Calculated properties

| crystal | symmetry | functional | resistivity rise at 300 K [% per K] | resistivity at 77 K [μΩ cm] | resistivity of 8nm wire along best of three axes at 300 K [μΩ cm] | current weighted mean free path at 300 K [nm] | Drude lifetime at 300 K [fs] | electronic thermal conductivity by Wiedemann Franz at 300 K [W/(m K)] |
|---|---|---|---|---|---|---|---|---|
| CuAgAu$_2$ | P4/mmm | PBEsol + SOC | 0.35 | 0.66 | 14 | 31 | 25 | 220 |
| Ti$_2$V$_3$C$_4$ | C2/m | r²SCAN | 0.47 | 2.4 | 57 | 5.2 | 14 | 19 |
| Sc3Sb2Te | Immm | r²SCAN | 0.37 | 2.9 | 34 | 11 | 17 | 35 |
| PaPt3 | P63/mmc | r²SCAN | 0.34 | 5.5 | 47 | 9.4 | 16 | 28 |